Simulation summary

Task: estimate the r²SCAN result for ScPt5Te2 (scandium platinum telluride) (I4/mmm).
Answer: cell volume V 329.0 Å³, number of atoms in the cell 16 and volume per atom 20.56 Å³

Task: estimate the LDA result for cubic GeSe.
Answer: cell volume V 167.8 Å³ and number of formula units Z 4

Task: estimate the r²SCAN result for SrPdAgSb2 (strontium palladium silver antimonide) (P4/nmm).
Answer: cell volume V (Z = 2) 246.6 Å³

Task: estimate the r²SCAN result for Cd2Hg4Zn6Te3Se9 (Fmm2).
Answer: cell volume V 2622 Å³ and number of atoms in the cell 96

Task: estimate the PBEsol result for fluorite-type SiO2 (Fm-3m).
Answer: cell volume V 93.48 Å³ and number of formula units Z 4

Task: estimate the PW91 result for AuNi3Sn4 (P2/m).
Answer: cell volume V 152.5 Å³ and number of formula units Z 1

Q: What does HSE06 give for TlRbBi2S4 (C2)?
A: The cell volume V (16 atoms) is 520.3 Å³ and the volume per atom is 32.52 Å³.

Task: estimate the r2SCAN+rVV10 result for Sn(SCN)2 (P-1).
Answer: cell volume V 272.9 Å³ and number of formula units Z 2

Task: estimate the PBEsol result for alpha-ThCl4.
Answer: cell volume V (20 atoms) 529.4 Å³ and volume per atom 26.47 Å³

Task: estimate the HSE06 result for the Sc-Ti-Ir compound ScTiIr (P-62m).
Answer: cell volume V 162.5 Å³ and number of formula units Z 3

Q: What does r2SCAN+SOC give for Na3VO4 (sodium vanadium oxide) (I-42m)?
A: The cell volume V (16 atoms) is 235.5 Å³.

Task: estimate the r2SCAN+rVV10 result for BiRuO5 (bismuth ruthenium oxide) (P1).
Answer: cell volume V (14 atoms) 221.2 Å³ and volume per atom 15.80 Å³

Q: What does PBE give for ordered Ga0.5Al0.5Sb (Cm)?
A: The cell volume V is 191.2 Å³ and the number of atoms in the cell is 8.

Task: estimate the r2SCAN+SOC result for Nb2Ta2CN2 (Imm2).
Answer: cell volume V (Z = 2) 168.7 Å³

Q: What does PET-OMat-S (machine-learned potential) give for Ti4C3 (titanium carbide) (R-3m)?
A: The cell volume V (hexagonal axes, 21 atoms) is 268.2 Å³.

Task: estimate the r²SCAN result for the Li-Re-Ru-Rh compound Li2ReRu2Rh3 (P-6m2).
Answer: cell volume V 109.4 Å³ and number of formula units Z 1